DFT results

Q: What does r2SCAN give for AgHfSc in C2/m?
A: The electronic density of states at the Fermi level N(E<sub>F</sub>) is 0.72 per eV per atom.

Task: estimate the r2SCAN result for Sn<sub>4</sub>PtCa in P2<sub>1</sub>/m.
Answer: hyperbolic window width 0.00 eV and absorptive part ε<sub>2</sub> of the interband dielectric function averaged from 800 to 2500 nm 61

Q: What does r2SCAN give for Ga<sub>4</sub>Ir<sub>3</sub>RhY<sub>2</sub> in P-4m2 (remark: metallic, and in good metals electrons carry most of the heat)?
A: The bulk modulus divided by modulus of rigidity is 4.87, the speed of longitudinal sound waves is 4.27 km/s, the transverse sound velocity is 1.72 km/s, the average elastic wave velocity v<sub>m</sub> is 1.94 km/s, the T<sub>Debye</sub> is 221 K and the glass limit of κ<sub>lat</sub> is 0.63 W/m-K.

Task: estimate the r2SCAN result for Zn<sub>2</sub>CaP<sub>2</sub> in P-3m1.
Answer: calculated minimum vertical gap between the valence and conduction bands 1.43 eV

Q: What does r2SCAN give for half-Heusler titanium cobalt antimonide (at a temperature of 300 K)?
A: The phonon frequency below which 50% of the heat is carried is 84 cm^-1 and the phonon frequency below which 90% of the heat is carried is 161 cm^-1.

Task: estimate the r2SCAN result for InNiCa in C2/m.
Answer: modulus of rigidity (G) 26.6 GPa, E-modulus 68.3 GPa, Poisson's ratio σ 0.28, density 5.41 g/cm³, bulk modulus (K) 51.5 GPa and universal elastic anisotropy index 1.5

Task: estimate the r2SCAN+rVV10 result for MgInSbTe in Pmn21.
Answer: mean atomic volume 34.2 A^3/atom

Q: What does r2SCAN+rVV10 give for a neutral vacancy on the Cd sublattice (V<sub>Cd</sub>) in Cd<sub>2</sub>GeSiAs<sub>4</sub> in I-4 (Wyckoff position 2c at (0, 0.5, 0.25), Cd-rich limit)?
A: The unrelaxed E<sub>form</sub> is 2.81 eV and the Δμ<sub>tot</sub> is 0.0 μB.

Q: What does r2SCAN give for VNb<sub>3</sub>C<sub>2</sub>P<sub>2</sub> in P3m1?
A: The real part of the dielectric constant at a wavelength of 633 nm is 0.41 and the imaginary relative permittivity (2nk) at 633 nm is 21.

Task: estimate the r2SCAN result for Sn<sub>3</sub>Rh<sub>9</sub>Zr<sub>3</sub>Si<sub>2</sub> in P-62m.
Answer: zz component of the Zr electric-field-gradient tensor in its principal axis system 3.06 ×10²¹ V/m², EFG asymmetry (Zr) 0.33, magnitude of the Zr quadrupole coupling constant 13.0 MHz, highest nuclear quadrupole resonance frequency of zirconium 3.82 MHz, zz component of the Sn electric-field-gradient tensor in its principal axis system -3.12 ×10²¹ V/m² and EFG asymmetry (Sn) 0.82

Q: What does PBEsol give for ScPdCu3Ni in R3m (+0.5% biaxial strain in the (0001) plane)?
A: The density of electronic states g(E) within roughly 0.2 eV on either side of the Fermi level is 0.436 states/eV per atom, the strain-induced change in total energy is 0.536 meV atom⁻¹ and the average of the two in-plane principal stresses (tension taken as positive) is 1.361 GPa.

Q: What does r2SCAN give for ZnTi<sub>2</sub>C MAX phase?
A: The electron-phonon coupling parameter λ<sub>ep</sub> is 0.43, the Σλ_ν/λ for the three lowest phonon branches (ν = 1–3) is 46 %, the superconducting transition temperature is 0.42 K, the T<sub>c</sub>^aniso is 1.3 K, the T<sub>c</sub>^McMillan is 0.58 K and the Tc (Allen-Dynes) is 0.59 K.